First-principles data

r2SCAN+rVV10 gives NbIn (space group #129) a cell volume V (8 atoms) of 172.5 Å³ and a volume per atom of 21.56 Å³. r2SCAN+rVV10 gives IrTi₄Al₅ (space group #123) a unit-cell volume (Z = 1) of 155.8 Å³ and a volume per atom of 15.58 Å³.